First-principles data

formula & symmetry & case & theory & remark & result \\
\hline
FeRh2Pd & R-3m & - & r²SCAN & - & E above hull 111 meV atom⁻¹; cohesive energy 4.94 eV/atom; total density of states (TDOS) at E_F 1.30 per eV per atom; unrenormalised electronic heat capacity coefficient 12.24 mJ/(mol K²); mass density 11.02 g/cc \\
S2V3 & No. 139 & 3 GPa & PBEsol+DMFT & - & electronic specific heat coefficient 9.070 mJ/(mol K²) \\
Ag2FeNiZn4 & No. 123 & - & PBEsol+DMFT & - & electronic specific heat coefficient 64.712 mJ/(mol K²) \\
Al3IrPd2 & No. 123 & - & r²SCAN & - & E above hull 29 meV atom⁻¹; cohesive energy 5.28 eV/atom; total density of states (TDOS) at E_F 0.24 per eV per atom; unrenormalised electronic heat capacity coefficient 3.42 mJ/(mol K²); mass density 9.65 g/cc; formation energy E_f calculated with spin–orbit coupling (SOC) -0.921 eV/atom \\
Ge3Pd2 & No. 194 & - & PBEsol+DMFT & - & electronic specific heat coefficient 3.955 mJ/(mol K²) \\
CHf3N2 & No. 139 & - & r²SCAN & - & min. optical phonon freq. at Γ (imag. as negative) 130.3 cm-1; directionally averaged linear coefficient of thermal expansion (CTE) at 300 K 5.755 ppm/°C; overall Grueneisen parameter (T = 300 K) 1.739; C_p at 300 K 118.26 J/(mol K); entropy at 298.15 K 129.24 J/(mol K) \\
Al12La4Rh & No. 229 & - & r²SCAN & - & E above hull 84 meV atom⁻¹; cohesive energy 4.28 eV/atom; total density of states (TDOS) at E_F 0.32 per eV per atom; unrenormalised electronic heat capacity coefficient 12.9 mJ/(mol K²); mass density 4.61 g/cc \\
Au7Ca3Ge4 & No. 44 & - & r²SCAN & - & E above hull 14 meV atom⁻¹; cohesive energy 3.79 eV/atom; total density of states (TDOS) at E_F 0.36 per eV per atom; unrenormalised electronic heat capacity coefficient 11.8 mJ/(mol K²); mass density 10.61 g/cc; formation energy E_f calculated with spin–orbit coupling (SOC) -0.539 eV/atom \\
Nb2S5 & C2/m & - & PBEsol+DMFT & - & electronic specific heat coefficient 0.798 mJ/(mol K²) \\
Eu2Ga4PdRh & No. 38 & - & r²SCAN & - & E above hull 36 meV atom⁻¹; cohesive energy 3.86 eV/atom; total density of states (TDOS) at E_F 0.76 per eV per atom; unrenormalised electronic heat capacity coefficient 14.40 mJ/(mol K²); mass density 8.18 g/cc \\
Na5Nd4Si4O16F & I-4 & - & r2SCAN, quasi-harmonic to first order, at constant pressure, with the electrons' part, if any & - & r2SCAN isobaric heat capacity at 300 K 573 J/(mol K) \\
LaGaIrO6 & P-31c & - & r²SCAN & - & molar heat capacity at constant volume at 50 K 33.3 J/(mol K); molar heat capacity at constant volume at 100 K 74.7 J/(mol K); molar heat capacity at constant volume at 200 K 137.7 J/(mol K); molar heat capacity at constant volume at 298 K 172.8 J/(mol K); molar heat capacity at constant volume at 600 K 208.8 J/(mol K); molar heat capacity at constant volume at 1000 K 218.7 J/(mol K) \\
La2O7Ti2 & No. 12 & - & r²SCAN & - & molar heat capacity at constant volume at 50 K 45 J/(mol K); molar heat capacity at constant volume at 100 K 104 J/(mol K); molar heat capacity at constant volume at 200 K 177 J/(mol K); molar heat capacity at constant volume at 298 K 214 J/(mol K); molar heat capacity at constant volume at 600 K 255 J/(mol K); molar heat capacity at constant volume at 1000 K 267 J/(mol K) \\
Al7La3Ni2 & No. 166 & - & r²SCAN & - & E above hull 27 meV atom⁻¹; cohesive energy 4.42 eV/atom; total density of states (TDOS) at E_F 0.49 per eV per atom; unrenormalised electronic heat capacity coefficient 13.9 mJ/(mol K²); mass density 5.12 g/cc \\
Sr2SiSe4 & Ama2 & - & r2SCAN+rVV10 & - & molar heat capacity at constant volume at 50 K 69.3 J/(mol K); molar heat capacity at constant volume at 100 K 119.0 J/(mol K); molar heat capacity at constant volume at 200 K 151.9 J/(mol K); molar heat capacity at constant volume at 298 K 163.1 J/(mol K); molar heat capacity at constant volume at 600 K 171.5 J/(mol K); molar heat capacity at constant volume at 1000 K 173.6 J/(mol K) \\
amorphous Mo3Si2 & - & - & r²SCAN & a learned potential made the glass & total density of states (TDOS) at E_F 0.60 per eV per atom; bare Sommerfeld coefficient 1.7 ×10⁻⁴ k_B/K per atom \\